First-principles data

SrMgTiPt2 (I-4m2)
functional: DFT-HSE06
volume of the unit cell: 211.3 Å³
number of formula units Z: 2
volume per atom: 21.13 Å³

CrZn15 (P-6m2)
functional: DFT-r2SCAN
volume of the unit cell (16 atoms): 225.9 Å³

CrDyGeO5 (C2/c)
functional: DFT-r2SCAN
volume of the unit cell: 372.5 Å³
number of formula units Z: 4

Br2CuSe6 (P-1)
functional: DFT-r2SCAN
volume of the unit cell: 247.9 Å³
number of formula units Z: 1
volume per atom: 27.54 Å³

Fe2Pt (P-3m1)
functional: SevenNet-l3i5 (machine-learned potential)
volume of the unit cell: 37.34 Å³
number of formula units Z: 1
volume per atom: 12.45 Å³

BaLaSi2 (Cmcm)
functional: r²SCAN+D3(BJ)
volume of the unit cell (Z = 4): 458.3 Å³

C2SiTi3V (Cmcm)
functional: PET-MAD-S 1.6 (machine-learned potential)
volume of the unit cell: 341.0 Å³
number of atoms in the cell: 28

Ba2O6SnZr (P4/mmm)
functional: MACE-MPA-0+D3(BJ) (machine-learned potential)
volume of the unit cell: 147.8 Å³
number of atoms in the cell: 10

BaO4SrZn2 (Amm2)
functional: rigid-ion Morse (force field)
volume of the unit cell (16 atoms): 235.6 Å³

AlCuIn4Se8 (P-42m)
functional: DFT-PBEsol
volume of the unit cell: 371.8 Å³
number of formula units Z: 1
volume per atom: 26.56 Å³

Ag4SbSn (P4/mmm)
functional: DFT-r2SCAN
volume of the unit cell (6 atoms): 122.3 Å³
volume per atom: 20.38 Å³

Be2Cd3Te6Zn (P1)
functional: SevenNet-0+D3(BJ) (machine-learned potential)
volume of the unit cell: 343.5 Å³
number of formula units Z: 1

Mg5HgS4Te2 (P3m1)
functional: WC
volume of the unit cell: 315.7 Å³
number of atoms in the cell: 12
volume per atom: 26.31 Å³

InSbSe3 (R3m)
functional: DFT-PBEsol
volume of the unit cell (hexagonal axes, 15 atoms): 363.9 Å³
volume per atom: 24.26 Å³

cristobalite-type aluminum phosphate (I-4)
functional: OFR2
volume of the unit cell (Z = 2): 179.4 Å³

Au2Cs2Pt (Cmce)
functional: r²SCAN+rVV10
volume of the unit cell (Z = 4): 587.8 Å³

Ni2RuY3 (P4/mmm)
functional: DFT-r2SCAN
volume of the unit cell (Z = 1): 115.7 Å³

Ti2Zr (Cmcm)
functional: DFT-r2SCAN
volume of the unit cell: 233.2 Å³
number of formula units Z: 4

RbGa3 (I-4m2)
functional: DFT-r2SCAN
volume of the unit cell (Z = 6): 592.6 Å³

C2MoNb (P-6m2)
functional: HSEsol
volume of the unit cell (4 atoms): 42.23 Å³

Br5Cs2Ni (I4mm)
functional: PET-OMat-S (machine-learned potential)
volume of the unit cell (16 atoms): 633.0 Å³

AlB6CoSc (Pmma)
functional: DFT-r2SCAN
volume of the unit cell (18 atoms): 153.7 Å³

CGeZr2 (R-3m)
functional: vdW-DF3-opt1
volume of the unit cell (hexagonal axes, 12 atoms): 194.8 Å³

PbLa7Y24O48 (R-3)
functional: DFT-HSE06
volume of the unit cell (hexagonal axes, 240 atoms): 3744 Å³